DFT results

With r2SCAN meta-GGA, we obtain for Cs2IBrF2 (I4mm) a cell volume V of 395.2 Å³, a number of formula units Z of 2 and a volume per atom of 32.93 Å³.

Calculations on γ-Ge3N4 (Fd-3m) with rMS-RPBEl yield a volume of the unit cell of 563.2 Å³ and a number of atoms in the cell of 56.